Calculated properties

Crystal; Space group; Functional; Result
cubic AgMo₃; Pm3̄m, #221; EAM (force field); unit cell volume (Z = 1) 70.12 Å³
monoclinic Li₂Ni₂InO₅; C2/m, #12; DFT-r2SCAN; "cell volume 187.2 Å³; number of formula units Z 2"
tetragonal AlTiO₃F; P4₂/m, #84; DFT-r2SCAN; "unit cell volume 236.4 Å³; number of formula units Z 4"
HgZnCd2Te4; Pmm2; DFT-r2SCAN; "unit cell volume 268.1 Å³; number of formula units Z 1"